Computed values

Q: What does r2SCAN+U give for K11LiMn4O16 (space group I-42m)?
A: The energy above the hull (EAH) is 7 meV atom⁻¹ and the density ρ is 2.84 g/cm³.

Task: estimate the PET-MAD-S 1.6 (machine-learned potential) result for RbClF (space group I4/mmm).
Answer: elastic stiffness coefficient c44 1.88 GPa, Poisson's ratio (Voigt–Reuss–Hill average) 0.363, longitudinal wave speed c_L in a polycrystal 3.236 km s⁻¹, aggregate shear-wave velocity V_S 1.501 km s⁻¹ and Debye temperature from elastic constants 172.9 K